- (10$\bar{1}$0)-oriented Co$_3$Fe surface (space group P$\bar{3}$m1), film thickness 4.2 Å: DFT-r2SCAN surface energy γ 2.26 J m⁻²
- VNiTe$_2$ (space group Pmna), double counting: fixed, kelvin: 600: r²SCAN+DMFT at 600 K with a fixed double counting, paramagnetic DMFT gap in the paramagnetic phase 0.0 eV, largest long-lived local moment of the paramagnet along a single axis from dynamical mean-field theory 0.72 Bohr magnetons
- ZnRe$_2$Hf$_3$ (space group P4/mmm): DFT-r2SCAN magnitude of C$_Q$(Zn) 3.76 MHz, highest Zn NQR frequency 1.13 MHz
- TiUTlTe$_5$ (space group Pmma): r²SCAN+rVV10 number of 3d electrons per titanium atom in filled states 2.8, band center ε_3d − E$_F$ of occupied Ti states -2.21 eV, number of 5s electrons per tellurium atom in filled states 1.8, band center ε_5s − E$_F$ of occupied Te states -11.05 eV, number of 5p electrons per tellurium atom in filled states 4.2, band center ε_5p − E$_F$ of occupied Te states -2.62 eV
- α-quartz SiO$_2$, gallium dopant on a silicon site: DD-RSH-CAM (remark: further charges may be stable) zero-phonon energy for electron capture at a centre of charge 0 7.20 eV, Franck-Condon shift d$_{FC}$ for capture of an electron by a center of charge 0 1.92 eV, average phonon energy for electron capture in charge state 0 84 meV, lower-bound estimate of the Huang–Rhys parameter S for electron trapping in charge state 0 23.0, classical ΔE$_b$ for nonradiative electron capture at charge 0 3.62 eV, PL peak position for radiative electron capture by the 0 charge state 5.28 eV
- monoclinic TaCeO$_4$: r²SCAN+U (remark: without LO-TO splitting) highest Γ-point phonon frequency 864 1/cm
- LaAuIn4 (space group Cmcm): DFT-r2SCAN 11 component of the elastic stiffness tensor in Voigt notation 106 GPa, 12 component of the elastic stiffness tensor in Voigt notation 38.9 GPa, 13 component of the elastic stiffness tensor in Voigt notation 60.7 GPa, 22 component of the elastic stiffness tensor in Voigt notation 110 GPa, 23 component of the elastic stiffness tensor in Voigt notation 43.1 GPa, 33 component of the elastic stiffness tensor in Voigt notation 88.1 GPa
- Nd$_3$Si$_2$O$_8$Cl (space group C2/c): DFT-r2SCAN bulk modulus B 118 GPa
- BaNiN3 (space group C2/m): DFT-r2SCAN B/G ratio 3.05, speed of longitudinal sound waves 3.58 km s⁻¹, transverse sound velocity 1.71 km s⁻¹, average speed of sound 1.92 km s⁻¹, Θ$_D$ 214 K, κ$_{ph}$,min 0.54 W/m-K
- CuF$_2$·2H$_2$O (space group C2/m): r²SCAN+U+rVV10 average QTAIM atomic volume of Cu 9.1 Å^3, average QTAIM atomic volume of O 15.2 Å^3, average QTAIM atomic volume of H 1.4 Å^3, average QTAIM atomic volume of F 13.5 Å^3
- IrCe$_6$Br$_{10}$ (space group P$\bar{1}$): r²SCAN+U theoretical bandgap 0.37 eV
- AlTa$_5$ (space group Cmmm): DFT-r2SCAN hyperbolic window width 0.00 eV, average imaginary part of the interband relative permittivity (800–2500 nm) 46
- ilmenite-type MgSiO$_3$: DFT-r2SCAN static dielectric constant κ 9.2; vs experiment: MgSiO3 (enstatite, Pbca): static permittivity = 8 (typical rounded value, at MHz to GHz)
- PbSrF$_6$ (space group P312), keeping the SrSnF$_6$ lattice: HSE06+BSE E$_b$^exc of the direct-exciton ground state 2.939 eV, energy of the first bright exciton 3.639 eV, BSE refractive index at 589 nm 1.619
- Ca3Si2O7 (space group P21/c), at 600 K: DFT-r2SCAN median phonon mean free path for heat conduction 3.5 nm, median group velocity of heat-carrying phonons 3.4 km s⁻¹, median relaxation time τ of the heat carriers 1.0 ps
- C14H6BiClN2O4 (space group P-1): DFT-HSE06 theoretical minimum vertical gap between the valence and conduction bands 3.29 eV, theoretical band-gap energy (incl. SOC) 3.19 eV, theoretical direct band gap with SOC 3.25 eV
- Al$_2$IrCu$_3$Ta$_2$ (space group P4mm): DFT-PBEsol lowest Γ-point phonon frequency excluding acoustic modes (imaginary reported as negative) 67.14 1/cm, phonon contribution to the basal-plane electrical resistivity at 300 K 17.19 micro-ohm cm, ρ$_{ph}$(300 K) along c 44.35 micro-ohm cm, electron-phonon coupling constant λ 0.475, electron mean free path at 300 K 6.885 nm
- InNi$_2$Tb$_2$ (space group Cmmm): DFT-r2SCAN magnitude of C$_Q$(In) 222 MHz, highest In NQR frequency 36.9 MHz
- PtCu$_2$Er$_2$Ba$_3$O$_{10}$ (space group C2/m): DFT-r2SCAN m$_e$* 28.00 m0
- Cr$_4$Mn$_3$SrO$_{12}$ (space group Im$\bar{3}$): r²SCAN+U d ln M/d ln V 0.25, B 217 GPa
- melt-quenched amorphous Si-N-O (40 at.% N and 20 at.% O, balance Si), hydrogen interstitial, mean of the individual site values, E$_F$ at the valence band top, Δμ = 0 relative to the H$_2$ molecule: DFT-HSE06 (remark: this method failed its lab check in oxides; a learned potential made the glass) ΔH$_f$ of the defect, charge state +1 -2.20 eV, ΔH$_f$ of the defect, charge state -1 3.25 eV
- Co$_6$Ni$_7$BaO$_{18}$ (space group P$\bar{1}$): r²SCAN+U magnetic moment 0.00 μB per atom
- In$_4$HgTe$_7$ (space group C2): DFT-HSE06 theoretical bandgap 1.24 eV
- In3GaSe4 (space group R3m): MACE-MPA-0+D3(BJ) (machine-learned potential) stiffness matrix element C44 9.28 GPa, ν$_{VRH}$ 0.261